Computed values

## BaAuInGa2 (Imm2)
DFT-r2SCAN results
reflectance (450 nm): 53 %
reflectance (550 nm): 55 %
reflectance (633 nm): 60 %
reflectance (650 nm): 60 %

## Ca2MgZn9 (R-3m)
DFT-r2SCAN results
nearest neighbours (Zn–Zn): 2.59 Å
nearest neighbours (Ca–Zn): 3.09 Å
nearest neighbours (Mg–Zn): 3.09 Å

## Ba₂Al₂O₅ (P4/mmm, No. 123)
vdW-DF2 results
mean electron mass: 0.40 m_e

## Hg₂CdTe₃ (I4/mmm, No. 139)
DFT-HSE06 results
volume: 28.1 Å³/atom

## Lu2NiTiO6 (R-3)
r2SCAN+U results
Neel temperature: 9.9 K
mean field temperature: 13 K
Curie Weiss temperature: -17 K
magnon bandwidth: 3.9 meV
fastest magnon speed: 2.6 km/s

## Ag₃In₂Ga₅ (C2/c, No. 15)
DFT-r2SCAN results
states at the Fermi level: 0.33 per eV per atom

## AmB4O8 (C2/c)
DFT-r2SCAN results
other spins edge below the valence band top: 0.35 eV
other spins edge above the conduction band bottom: 2.19 eV

## Ni₂PdZn₈ (Cmmm, No. 65)
DFT-r2SCAN results
electrons per atom (filled shells, Ni 3d): 9.1
band centre from the Fermi level (filled shells, Ni 3d): -1.80 eV
electrons per atom (filled shells, Pd 4d): 9.6
band centre from the Fermi level (filled shells, Pd 4d): -3.55 eV
electrons per atom (filled shells, Zn 3d): 10
band centre from the Fermi level (filled shells, Zn 3d): -7.54 eV

## PtSe₂ (R3̄m, No. 166), 2D form, 2-layer-thick film
HSE06+D3 results
cleavage energy: 0.31 J/m2

## tetragonal SrCu₂O₂(100) covered by AuCu3-type TmIn₃(111)
r2SCAN+rVV10 with HSE06 band edges results
remark: this method failed a lab check: a barrier's change between two metals on one substrate; 4f levels left out
electron barrier: 1.04 eV
hole barrier: 2.05 eV

## La₄AgZn₃ (P4/mmm, No. 123)
DFT-r2SCAN results
magnetisation: 0.021 T
spin polarisation at Fermi level: -2 %

## K₂Zr(BO₃)₂ (R3̄m, No. 166)
GW (G0W0 from r2SCAN) results
calculated least direct gap: 6.53 eV
quasiparticle weight at valence top: 0.78
quasiparticle weight at conduction bottom: 0.83
calculated band gap with spin-orbit coupling: 6.53 eV
calculated least direct gap with spin-orbit coupling: 6.53 eV

## MnCuAl (P4/nmm, No. 129)
DFT-r2SCAN results
permittivity at 633 nm (ε1): -0.60
permittivity at 633 nm (ε2): 26

## MnSiO₃ (I4₁/a, No. 88)
r2SCAN+U results
bulk modulus: 167 GPa
observed: MnSiO3 (clinopyroxene P21/c): bulk modulus 102 GPa

## Au₆GaAl (I4/mmm, No. 139)
DFT-r2SCAN results
states at Fermi level with spin-orbit coupling: 0.35 per eV per atom

## BaAg₂Al₃ (P6/mmm, No. 191), compare: elements
DFT-PBEsol results
volume in PBEsol: 20.89 Å³ per atom
formation energy in PBEsol: -0.277 eV per atom